Simulation summary

[DFT-r2SCAN] TiCu4ZnAl2 in P4/mmm: unsigned quadrupole coupling constant (QCC) of Cu = 6.59 MHz, highest pure quadrupole resonance frequency of copper = 3.29 MHz, Vzz(Zn) = 2.61 ×10²¹ V/m², (Vxx − Vyy)/Vzz at the Zn site = 0.00, unsigned quadrupole coupling constant (QCC) of Zn = 7.70 MHz, highest pure quadrupole resonance frequency of zinc = 2.31 MHz
[DFT-r2SCAN] CaMn5P3 in Cmcm: Vzz(Ca) = -1.06 ×10²¹ V/m², (Vxx − Vyy)/Vzz at the Ca site = 0.98, unsigned quadrupole coupling constant (QCC) of Ca = 1.04 MHz, highest pure quadrupole resonance frequency of calcium = 0.200 MHz
[r2SCAN+rVV10] Rb3La3ZrTe8 in R-3m: unsigned quadrupole coupling constant (QCC) of La = 15.7 MHz, highest pure quadrupole resonance frequency of lanthanum = 3.36 MHz, Vzz(Zr) = -0.59 ×10²¹ V/m², (Vxx − Vyy)/Vzz at the Zr site = 0.00, unsigned quadrupole coupling constant (QCC) of Zr = 2.50 MHz, highest pure quadrupole resonance frequency of zirconium = 0.750 MHz
[r2SCAN+rVV10 shifted to the HSE06 gap] C4H10CuIN2 in C2/m: refractive index nb at 589 nm = 1.76, refractive index at 589 nm nearly normal to the ab plane = 1.79, principal refractive index at 589 nm (5° from a) = 1.86